Compound & Symmetry & Method & Result \\
\hline
In$_{5}$NP$_{3}$Sb & No. 8 & PBEsol & conventional cell volume (20 atoms) 497.8 Å³ \\
Zr4RhZn & I422 & r²SCAN & volume of the conventional unit cell 236.9 Å³; number of atoms in the cell 12 \\
PtSe2 & P-3m1 & optB86b-vdW & unit cell volume (3 atoms) 61.80 Å³ \\
LaNi2Ga & P63/mmc & HSE06 & conventional cell volume 144.8 Å³; number of formula units Z 2; volume per atom 18.10 Å³ \\
PbZnSeTe & No. 160 & PBEsol & volume of the conventional unit cell (hexagonal axes, Z = 3) 304.4 Å³ \\
CaZn & No. 123 & r²SCAN & conventional cell volume (Z = 1) 48.86 Å³ \\
Cu$_{2}$Se$_{3}$O$_{6}$ & No. 2 & r2SCAN+rVV10 & unit cell volume 336.8 Å³; number of formula units Z 2 \\
In$_{2}$NP & No. 160 & PBEsol & cell volume V (hexagonal axes) 241.8 Å³; number of atoms in the cell 12 \\
HgZn$_{4}$SeTe$_{4}$ & No. 8 & MACE-MPA-0 (machine-learned potential) & conventional cell volume 596.3 Å³; number of formula units Z 2; volume per atom 29.82 Å³ \\
Ruddlesden-Popper Ba2ZrO4 & I4/mmm & r2SCAN+D3(BJ)-ATM & unit cell volume 235.5 Å³; number of atoms in the cell 14 \\
Mg$_{3}$Sc$_{4}$Ru & No. 123 & PET-OMat-S (machine-learned potential) & unit cell volume 176.2 Å³; number of atoms in the cell 8; volume per atom 22.02 Å³ \\
HgSiS & No. 31 & PET-OMAD-S (machine-learned potential) & cell volume V (6 atoms) 121.3 Å³ \\
Ru$_{2}$Pt & No. 15 & HSE06 & unit cell volume 165.5 Å³; number of atoms in the cell 12 \\
In$_{4}$N$_{2}$PAs & No. 38 & r²SCAN & unit-cell volume (Z = 4) 665.8 Å³ \\
LiAlTe2 & P3m1 & r2SCAN+D3 & cell volume (4 atoms) 116.0 Å³; volume per atom 29.01 Å³ \\
PbCaFeTaO$_{6}$ & No. 216 & MACE-MPA-0 (machine-learned potential) & volume of the unit cell 515.7 Å³; number of formula units Z 4; volume per atom 12.89 Å³ \\
CuNi$_{5}$O$_{8}$ & No. 216 & SevenNet-0 (machine-learned potential) & unit cell volume 572.2 Å³; number of formula units Z 4; volume per atom 10.22 Å³ \\
ScTe$_{5}$ & No. 63 & HSE06 & volume of the unit cell 854.4 Å³; number of formula units Z 4; volume per atom 35.60 Å³ \\
GeSnS2 & C2/m & HSE06 & conventional cell volume 359.9 Å³; number of atoms in the cell 16 \\
Mn5Si3-type Nb$_{5}$Si$_{3}$ & - & PBEsol & volume of the unit cell (16 atoms) 254.9 Å³ \\
2H-CuInO$_{2}$ & No. 194 & HSE06 & unit cell volume (8 atoms) 109.7 Å³; volume per atom 13.71 Å³ \\
TaNbInGe & No. 164 & PBEsol & cell volume (Z = 2) 150.9 Å³; volume per atom 18.87 Å³ \\
Pb$_{3}$(PO$_{4}$)$_{2}$ & No. 15 & r²SCAN & cell volume V (52 atoms) 793.0 Å³ \\
MgZn2Bi2 & P-3m1 & r²SCAN & volume of the conventional unit cell (5 atoms) 126.4 Å³ \\
BiInTe$_{2}$ & No. 166 & PET-OMAD-S (machine-learned potential) & unit cell volume (hexagonal axes, Z = 3) 381.6 Å³ \\
ScAg2In & Fm-3m & rVV10 & conventional cell volume (Z = 4) 317.5 Å³ \\
CaLaRu2Ge2 & Pmma & r²SCAN & unit-cell volume 257.6 Å³; number of atoms in the cell 12 \\
Ag$_{8}$PbMg$_{16}$HgGa$_{6}$S$_{32}$ & No. 111 & r2SCANh & unit cell volume (64 atoms) 1442 Å³ \\
ScInGa$_{2}$O$_{6}$ & No. 164 & SevenNet-l3i5+D3(BJ) (machine-learned potential) & unit-cell volume 114.4 Å³; number of formula units Z 1; volume per atom 11.44 Å³ \\
VF$_{3}$ & No. 167 & HSE06+D3 & cell volume (hexagonal axes, Z = 6) 297.4 Å³ \\
Hf2Pt2S7Se & Cm & PBEsol & volume of the unit cell (24 atoms) 494.0 Å³ \\
CdZnPb$_{2}$As$_{4}$ & No. 82 & PBEsol & unit cell volume 446.4 Å³; number of atoms in the cell 16 \\